Computed values

At the optB88-vdW level, delafossite ScCuO2 (R-3m) shows a volume of the unit cell (hexagonal axes, Z = 3) of 155.4 Å³.

According to r2SCAN+D3(BJ), GaAlTeS (P3m1, #156) has a cell volume V (4 atoms) of 103.7 Å³.

According to r²SCAN, MgSn5O6 (magnesium tin oxide) (Cm, #8) has a cell volume V of 417.7 Å³ and a number of formula units Z of 2.

At the GGA-PBEsol level, intermetallic URuGa5 (P4/mmm, #123) shows a unit cell volume (7 atoms) of 122.7 Å³.